Computed values

- Sr₃Au₅ (Cmcm): r2SCAN mean ε2 over 800–2500 nm (interband only, no Drude term) 31
- Na3LaY2Se6 (C2/m): r2SCAN+rVV10 B_0 42 GPa
- Tb₅CuBi₃ (P6̄2m): r2SCAN+rVV10 net magnetisation without the 4f contribution 0.00 μB per formula unit
- TiNb2O7 (Cm), electrons: r2SCAN + spin-orbit coupling thermopower S with 1e+18 carriers/cm³ at 900 K -627 μV K⁻¹, thermopower S with 1e+19 carriers/cm³ at 900 K -429 μV K⁻¹, thermopower S with 1e+20 carriers/cm³ at 900 K -233 μV K⁻¹, thermopower S with 1e+21 carriers/cm³ at 900 K -56 μV K⁻¹
- TlFeP₃O₉ (P1): HSE06 calculated minimum direct band gap 4.02 eV, calculated band gap including spin-orbit coupling 3.75 eV
- CeHg₂ (P6/mmm): r2SCAN saturation magnetic polarisation J_s 0.22 T
- NaLaSn₂O₆ (R3), on the lattice of NaLaTi2O6: HSE12s lowest optical phonon frequency at Γ (imaginary shown as negative) 19.65 cm⁻¹
- WGe₅C₆ (C222), at 3 GPa: PBEsol lowest optical phonon frequency at Γ (imaginary shown as negative) 134.2 cm⁻¹
- cryolite-type Na₃NiF₆: r2SCAN+U logarithmic volume derivative of the magnetic moment 0.01, bulk modulus (K) 54.2 GPa
- SmZn5 (P6/mmm): r2SCAN electron–phonon mass-enhancement parameter λ 0.46, partial λ of the lowest three phonon branches relative to λ_tot 42 %, T_c (superconducting, no 4f moments) 0.55 K, anisotropic-gap critical temperature with the 4f electrons treated as non-magnetic 0.63 K, critical temperature T_c from McMillan's formula with 4f magnetism ignored 0.63 K, T_c (Allen-Dynes, no 4f moments) 0.64 K
- SrTh(PO4)2 (C2): r2SCAN shifted to the HSE06 gap index of refraction at 589 nm approximately perpendicular to the bc-plane 1.68, refractive index for 589 nm light polarised parallel to the b-axis 1.71, refractive index at 589 nm at 4° to the c axis 1.73
- Na₃RhCl₆ (P3̄1c), free carriers (electrons): HSE06 + spin-orbit coupling thermopower S with 1e+18 carriers/cm³ at 600 K -758 μV K⁻¹, thermopower S with 1e+19 carriers/cm³ at 600 K -559 μV K⁻¹, thermopower S with 1e+20 carriers/cm³ at 600 K -361 μV K⁻¹, thermopower S with 1e+21 carriers/cm³ at 600 K -163 μV K⁻¹
- MgCu2Al3 (P4/mmm): WC density of states within about 0.2 eV of the Fermi energy 0.301 states/eV per atom
- LaAuSi (Pmmm): r2SCAN+D3(BJ) (remark: doubtful: it includes the strain energy of another functional's geometry) E_form -0.93 eV atom⁻¹
- Cd₂SiO₄ (Fd3̄m): r2SCAN net magnetization 0.00 μ_B/atom
- FeIn₂O₄ (I4₁/amd): r2SCAN+U principal EFG component V_zz at the O site 1.76 ×10²¹ V/m², η of the EFG at O 0.52, abs(C_Q) for O 1.09 MHz, position of the highest-frequency peak in the oxygen NQR spectrum 0.312 MHz
- AgInTeS (Cc): r2SCAN + spin-orbit coupling (remark: The undoped crystal's own electrons and holes change the coefficient by 10 μV/K or more up to 10¹⁹ per cm³ at 900 K, and the second set's often at heavier doping and lower temperature too. Those values, of which some even have their sign reversed, hang on the gap, and on giving electrons and holes the same relaxation time. r2SCAN usually makes a gap too narrow. HSE06 gives these bands a gap of 1.09 eV) intrinsic Seebeck coefficient at 600 K -409 μV K⁻¹, intrinsic Seebeck coefficient at 900 K -290 μV K⁻¹
- YHfZr₂ (Cmmm): HSE06 density of states within about 0.2 eV of the Fermi energy 1.195 states/eV per atom, average v_F 4.108 10⁵ m/s
- Pbcn AlTaO₄(001)/P4₂/mnm TiO₂(101) stack, coincidence cell 2: r2SCAN+rVV10 with HSE06 band edges valence-band edge of the film above that of the substrate -0.745 eV, conduction-band edge of the film above that of the substrate 0.863 eV
- MgTe (P4/nmm): r2SCAN+rVV10 average electron effective mass 0.45 m_0
- cubic GaAs, Zn_Ga–C_As: HSE06 total spin moment for q = -2 0 Bohr magnetons
- TaMo₂B₂ (P4/mbm): r2SCAN root-mean-square band velocity at E_F 4.83 10⁵ m/s, a-axis plasma energy ħω_p 5.27 eV, ħω_p,b 5.27 eV, Drude plasma frequency for E ∥ c 4.55 eV
- Cu₂ZnO₄ (I4₁/amd): r2SCAN valence-band hole effective mass within the ab plane 6.3 m_0, hole effective mass along c 1.6 m_0
- KAl3(SO4)2(OH)6 (R-3m): optB88-vdW, Reuss's bound, as under hydrostatic pressure B_0 60 GPa